{"formula": "TiO2(112) (I4_1/amd) with a tetragonal YSi2(001) overlayer", "xc": "r2SCAN+rVV10", "minimum atom–atom distance between film and substrate [angstrom]": 1.70, "dipole-induced potential shift at the interface [eV]": -0.771}